compound	symmetry	theory	remark	highest Γ-point phonon frequency [cm^-1]
rhombohedral AgHg3SbO6	R-3c	DFT-r2SCAN	without LO-TO splitting	676